Simulation summary

formula  space group  method  unit-cell volume (hexagonal axes, 57 atoms) [Å³]
Ce2Cr2Mn6Al9 intermetallic  R-3m, no. 166  r²SCAN  946.8